DFT results

At the r²SCAN+rVV10 level, orthorhombic Cd₄P₂I₃ (space group Pbca, orthorhombic) shows a cell volume V of 2073 Å³ and a number of formula units Z of 8.
At the PBEsol+U level, orthorhombic MgWO₄ (magnesium tungsten oxide) (space group Cmcm, orthorhombic) shows a cell volume V of 320.0 Å³, a number of atoms in the cell of 24 and a volume per atom of 13.33 Å³.